SrBe3O4 (space group P-62c)
functional: r2SCAN
a-axis lattice thermal conductivity at 300 K (r2SCAN, phonon BTE): 9.45 W/m·K
b-axis lattice thermal conductivity at 300 K from the Boltzmann transport equation with r2SCAN: 9.45 W/m·K
lattice thermal conductivity along [001] at 300 K obtained by solving the BTE with r2SCAN force constants: 9.04 W/m·K
phonon mean free path at 50% cumulative lattice thermal conductivity at 300 K (BTE, r2SCAN): 10.4 nm
κL (avg., isotopically pure, 300 K, r2SCAN-BTE): 9.34 W/m·K
fractional four-phonon contribution to the inverse lifetime of heat-carrying phonons at 300 K from Boltzmann transport theory at the r2SCAN level: 7.2 %

CdI2-type silicon(IV) sulfide
functional: r2SCAN+rVV10
a-axis lattice thermal conductivity at 300 K (r2SCAN, phonon BTE): 35.53 W/m·K
b-axis lattice thermal conductivity at 300 K from the Boltzmann transport equation with r2SCAN: 35.53 W/m·K
lattice thermal conductivity along [001] at 300 K obtained by solving the BTE with r2SCAN force constants: 2.90 W/m·K
phonon mean free path at 50% cumulative lattice thermal conductivity at 300 K (BTE, r2SCAN): 29.9 nm
κL (avg., isotopically pure, 300 K, r2SCAN-BTE): 24.99 W/m·K
fractional four-phonon contribution to the inverse lifetime of heat-carrying phonons at 300 K from Boltzmann transport theory at the r2SCAN level: 3.6 %

Zn2(PO4)(OH) (space group P-1)
functional: r2SCAN
a-axis lattice thermal conductivity at 300 K (r2SCAN, phonon BTE): 3.98 W/m·K
b-axis lattice thermal conductivity at 300 K from the Boltzmann transport equation with r2SCAN: 4.08 W/m·K
lattice thermal conductivity along [001] at 300 K obtained by solving the BTE with r2SCAN force constants: 3.10 W/m·K
phonon mean free path at 50% cumulative lattice thermal conductivity at 300 K (BTE, r2SCAN): 38.8 nm
κL (avg., isotopically pure, 300 K, r2SCAN-BTE): 3.62 W/m·K
fractional four-phonon contribution to the inverse lifetime of heat-carrying phonons at 300 K from Boltzmann transport theory at the r2SCAN level: 10.1 %

VS (vanadium(II) sulfide) (space group Cmcm, No. 63)
functional: r2SCAN+rVV10
remark: without scattering by spins
a-axis lattice thermal conductivity at 300 K (r2SCAN, phonon BTE): 14.15 W/m·K
b-axis lattice thermal conductivity at 300 K from the Boltzmann transport equation with r2SCAN: 9.74 W/m·K
lattice thermal conductivity along [001] at 300 K obtained by solving the BTE with r2SCAN force constants: 12.57 W/m·K
κL (avg., isotopically pure, 300 K, r2SCAN-BTE): 12.20 W/m·K
phonon thermal conductivity κph in the direction where it is highest, from the Boltzmann equation with r2SCAN at 300 K: 14.15 W/m·K

Ba2Mg3F10 (space group C2/m)
functional: r2SCAN
a-axis lattice thermal conductivity at 300 K (r2SCAN, phonon BTE): 1.77 W/m·K
b-axis lattice thermal conductivity at 300 K from the Boltzmann transport equation with r2SCAN: 1.85 W/m·K
lattice thermal conductivity along [001] at 300 K obtained by solving the BTE with r2SCAN force constants: 1.43 W/m·K
phonon mean free path at 50% cumulative lattice thermal conductivity at 300 K (BTE, r2SCAN): 9.8 nm
κL (avg., isotopically pure, 300 K, r2SCAN-BTE): 1.70 W/m·K
fractional four-phonon contribution to the inverse lifetime of heat-carrying phonons at 300 K from Boltzmann transport theory at the r2SCAN level: 16.0 %

ZrSeS (space group P3m1, No. 156)
functional: r2SCAN+D4
a-axis lattice thermal conductivity at 300 K (r2SCAN, phonon BTE): 11.96 W/m·K
b-axis lattice thermal conductivity at 300 K from the Boltzmann transport equation with r2SCAN: 11.96 W/m·K
lattice thermal conductivity along [001] at 300 K obtained by solving the BTE with r2SCAN force constants: 1.92 W/m·K
fractional four-phonon contribution to the inverse lifetime of heat-carrying phonons at 300 K from Boltzmann transport theory at the r2SCAN level: 7.5 %
phonon mean free path at 50% cumulative lattice thermal conductivity at 300 K (BTE, r2SCAN): 57.6 nm
κL (avg., isotopically pure, 300 K, r2SCAN-BTE): 8.77 W/m·K

CaMg2F6 (space group C2/m, No. 12)
functional: r2SCAN
a-axis lattice thermal conductivity at 300 K (r2SCAN, phonon BTE): 4.41 W/m·K
b-axis lattice thermal conductivity at 300 K from the Boltzmann transport equation with r2SCAN: 6.56 W/m·K
lattice thermal conductivity along [001] at 300 K obtained by solving the BTE with r2SCAN force constants: 4.27 W/m·K
phonon mean free path at 50% cumulative lattice thermal conductivity at 300 K (BTE, r2SCAN): 16.7 nm
κL (avg., isotopically pure, 300 K, r2SCAN-BTE): 5.22 W/m·K
fractional four-phonon contribution to the inverse lifetime of heat-carrying phonons at 300 K from Boltzmann transport theory at the r2SCAN level: 13.0 %

calcium ferrite-type strontium indium oxide
functional: r2SCAN
a-axis lattice thermal conductivity at 300 K (r2SCAN, phonon BTE): 5.64 W/m·K
b-axis lattice thermal conductivity at 300 K from the Boltzmann transport equation with r2SCAN: 10.52 W/m·K
lattice thermal conductivity along [001] at 300 K obtained by solving the BTE with r2SCAN force constants: 5.18 W/m·K
phonon mean free path at 50% cumulative lattice thermal conductivity at 300 K (BTE, r2SCAN): 34.2 nm
κL (avg., isotopically pure, 300 K, r2SCAN-BTE): 7.15 W/m·K
fractional four-phonon contribution to the inverse lifetime of heat-carrying phonons at 300 K from Boltzmann transport theory at the r2SCAN level: 4.4 %

Ca5Ga2As6 (space group Pbam, No. 55)
functional: r2SCAN+rVV10
a-axis lattice thermal conductivity at 300 K (r2SCAN, phonon BTE): 2.28 W/m·K
b-axis lattice thermal conductivity at 300 K from the Boltzmann transport equation with r2SCAN: 2.18 W/m·K
lattice thermal conductivity along [001] at 300 K obtained by solving the BTE with r2SCAN force constants: 4.11 W/m·K
phonon mean free path at 50% cumulative lattice thermal conductivity at 300 K (BTE, r2SCAN): 24.6 nm
κL (avg., isotopically pure, 300 K, r2SCAN-BTE): 2.88 W/m·K
fractional four-phonon contribution to the inverse lifetime of heat-carrying phonons at 300 K from Boltzmann transport theory at the r2SCAN level: 5.3 %

NaAgGa2O4 (space group I-4, No. 82)
functional: r2SCAN
a-axis lattice thermal conductivity at 300 K (r2SCAN, phonon BTE): 3.49 W/m·K
b-axis lattice thermal conductivity at 300 K from the Boltzmann transport equation with r2SCAN: 3.49 W/m·K
lattice thermal conductivity along [001] at 300 K obtained by solving the BTE with r2SCAN force constants: 2.96 W/m·K
phonon mean free path at 50% cumulative lattice thermal conductivity at 300 K (BTE, r2SCAN): 26.0 nm
κL (avg., isotopically pure, 300 K, r2SCAN-BTE): 3.32 W/m·K
fractional four-phonon contribution to the inverse lifetime of heat-carrying phonons at 300 K from Boltzmann transport theory at the r2SCAN level: 17.0 %

RbTlAl2O4 (space group R3)
functional: r2SCAN
a-axis lattice thermal conductivity at 300 K (r2SCAN, phonon BTE): 2.86 W/m·K
b-axis lattice thermal conductivity at 300 K from the Boltzmann transport equation with r2SCAN: 2.86 W/m·K
lattice thermal conductivity along [001] at 300 K obtained by solving the BTE with r2SCAN force constants: 3.86 W/m·K
phonon mean free path at 50% cumulative lattice thermal conductivity at 300 K (BTE, r2SCAN): 2.9 nm
κL (avg., isotopically pure, 300 K, r2SCAN-BTE): 3.20 W/m·K
fractional four-phonon contribution to the inverse lifetime of heat-carrying phonons at 300 K from Boltzmann transport theory at the r2SCAN level: 14.5 %

chalcopyrite MgSnAs2
functional: r2SCAN
a-axis lattice thermal conductivity at 300 K (r2SCAN, phonon BTE): 13.69 W/m·K
b-axis lattice thermal conductivity at 300 K from the Boltzmann transport equation with r2SCAN: 13.69 W/m·K
lattice thermal conductivity along [001] at 300 K obtained by solving the BTE with r2SCAN force constants: 14.39 W/m·K
phonon mean free path at 50% cumulative lattice thermal conductivity at 300 K (BTE, r2SCAN): 289.2 nm
κL (avg., isotopically pure, 300 K, r2SCAN-BTE): 14.21 W/m·K
fractional four-phonon contribution to the inverse lifetime of heat-carrying phonons at 300 K from Boltzmann transport theory at the r2SCAN level: 10.2 %